DFT results

Crystal; Space group; Functional; Result
MgZnO2; Pmn21; GGA-PBE; "cell volume V 98.21 Å³; number of formula units Z 2; volume per atom 12.28 Å³"
In2GaP3; I-4m2; PET-MAD-S 1.6 (machine-learned potential); "volume of the conventional unit cell 285.5 Å³; number of formula units Z 2"
PdAuZn2 intermetallic; P4/mmm, No. 123; r²SCAN; "unit cell volume 59.04 Å³; number of atoms in the cell 4; volume per atom 14.76 Å³"
Hf16O31Te; P1, No. 1; r²SCAN; "unit cell volume 571.7 Å³; number of formula units Z 1; volume per atom 11.91 Å³"
Ba2NbSnO6 (barium niobium tin oxide); P4/mmm, No. 123; N12; "conventional cell volume 146.4 Å³; number of atoms in the cell 10; volume per atom 14.64 Å³"
LaAl3Te6; P6422; r2SCAN+rVV10; volume of the unit cell (Z = 6) 2010 Å³
CsCl-type OsSi; -; GGA-PBEsol; "cell volume V 25.37 Å³; number of formula units Z 1; volume per atom 12.68 Å³"
TiNiCo2Si2 (titanium nickel cobalt silicide); P2_1/c, No. 14; PET-OMat-S (machine-learned potential); unit cell volume (Z = 4) 292.4 Å³
KTiF2Br2; P4/mmm, No. 123; SevenNet-0 (machine-learned potential); "conventional cell volume 142.4 Å³; number of formula units Z 1"
In2PSb; Cm, No. 8; GGA-PBEsol; "conventional cell volume 474.7 Å³; number of atoms in the cell 16; volume per atom 29.67 Å³"
Nb2Pt intermetallic; P4/nmm, No. 129; HSE; "volume of the conventional unit cell (6 atoms) 102.2 Å³; volume per atom 17.03 Å³"
LiAuRe2O8 (lithium gold rhenium oxide); I-4, No. 82; SevenNet-l3i5 (machine-learned potential); "unit cell volume 347.4 Å³; number of formula units Z 2"
MgAg5; Amm2; r²SCAN; "volume of the unit cell 209.9 Å³; number of atoms in the cell 12"
Ba3Sn2O7 (barium tin oxide); Cmmm, No. 65; MACE-MPA-0 (machine-learned potential); "unit cell volume 399.6 Å³; number of formula units Z 2"
Li2PbGeS4; I-42m, No. 121; LAK; "cell volume 351.4 Å³; number of formula units Z 2"
Ca4SnN4; P-1; r²SCAN; volume of the conventional unit cell (18 atoms) 299.2 Å³
tetragonal SrSnO3; I4/mcm; MACE-MPA-0 (machine-learned potential); "unit-cell volume (Z = 4) 274.3 Å³; volume per atom 13.71 Å³"
CdZnS2; P3m1; GGA-PBEsol; "unit cell volume 87.30 Å³; number of formula units Z 1"
Y3Ni2CuAl3; P-62m; r2SCAN+rVV10; cell volume V (9 atoms) 163.4 Å³
YMn4Al8 intermetallic; I4/mmm, No. 139; r²SCAN; unit cell volume (Z = 2) 402.2 Å³
BS; P6_3/mmc, No. 194; r2SCAN+rVV10; "volume of the conventional unit cell 43.33 Å³; number of atoms in the cell 4"
CsBr2F; P4/mmm, No. 123; WC; "conventional cell volume 131.2 Å³; number of atoms in the cell 4; volume per atom 32.80 Å³"
Mn2O3 (manganese oxide); C2/c, No. 15; r²SCAN; "cell volume 203.8 Å³; number of formula units Z 4; volume per atom 10.19 Å³"
CaMg24Zn3Ni4O32; I4/mmm, No. 139; r2SCAN+U; "unit-cell volume (Z = 2) 1213 Å³; volume per atom 9.480 Å³"
K4Pt2Te3Se; Cm, No. 8; PET-OMAD-S (machine-learned potential); unit cell volume (20 atoms) 610.7 Å³
IrNi; Pm-3m; vdW-DF2; "unit cell volume 27.60 Å³; number of formula units Z 1"
Mn3FeZn2Al2; Fmmm; MACE-MPA-0 (machine-learned potential); "volume of the conventional unit cell 422.1 Å³; number of formula units Z 4; volume per atom 13.19 Å³"
CoAg2Cu intermetallic; P-6m2, No. 187; PET-OMat-S (machine-learned potential); "conventional cell volume 58.89 Å³; number of atoms in the cell 4; volume per atom 14.72 Å³"
Ag5Pt2 intermetallic; I4/mmm, No. 139; MACE-MPA-0 (machine-learned potential); volume of the conventional unit cell (Z = 2) 240.1 Å³
YScAg4 intermetallic; C2/m, No. 12; r2SCAN+SOC; "cell volume V 238.6 Å³; number of formula units Z 2"
Rh4NiAu intermetallic; P4/mmm, No. 123; GGA-PBEsol; "unit cell volume (6 atoms) 81.69 Å³; volume per atom 13.61 Å³"
ZrAgGa2 intermetallic; P4/mmm, No. 123; HSE; "unit cell volume (Z = 1) 70.52 Å³; volume per atom 17.63 Å³"